{"compound": "Ba2O6TiZr", "space_group": "P4/mmm", "method": "PBE", "volume of the unit cell (10 atoms) [Å³]": 140.9}
{"compound": "F6NNbO2", "space_group": "Cmmm", "method": "r²SCAN+rVV10", "cell volume (20 atoms) [Å³]": 259.6}
{"compound": "PdNb2S3Se3", "space_group": "Cm", "method": "r²SCAN+D3(BJ)", "unit cell volume (Z = 2) [Å³]": 369.5, "volume per atom [Å³]": 20.53}
{"compound": "Ca2HfZrSb3P", "space_group": "Pm", "method": "r²SCAN", "unit cell volume [Å³]": 210.4, "number of atoms in the cell": 8}
{"compound": "CuMg14Zr", "space_group": "P-6m2", "method": "r²SCAN", "cell volume V (16 atoms) [Å³]": 344.5}
{"compound": "InLaRh", "space_group": "P-62m", "method": "r²SCAN", "unit-cell volume [Å³]": 209.2, "number of atoms in the cell": 9}
{"compound": "Au3CrPd4", "space_group": "I4/mmm", "method": "PET-OMat-S (machine-learned potential)", "unit-cell volume (Z = 2) [Å³]": 258.1}
{"compound": "Ca6Cu22In", "space_group": "Fm-3m", "method": "r²SCAN", "volume of the unit cell [Å³]": 1835, "number of formula units Z": 4}